Calculated properties

According to r²SCAN+rVV10, LiAg4SbO4 (P2/c) has a ratio of the second-greatest to the greatest of the three principal plasma energies of 0.98.
At the r2SCAN level, rock-salt TiN (Fm-3m) shows a ratio of the second-greatest to the greatest of the three principal plasma energies of 1, a mean ε2 of the transitions between bands from 800 to 2500 nm of 8.3, a mean absorption of a small sphere in water from 700 to 1350 nm of 1.4 μm² per μm³ and a mean absorption of a small sphere in water from 400 to 700 nm of 44.8 μm² per μm³.